According to r²SCAN+rVV10, orthorhombic La$_{3}$GeSe$_{2}$ (Immm) has a volume of 29.1 Å³/atom.

According to DFT-r2SCAN, orthorhombic RuWO$_{5}$ (Amm2) ((100) in-plane biaxial strain of +1.5%) has a volume of 13.3 Å³/atom.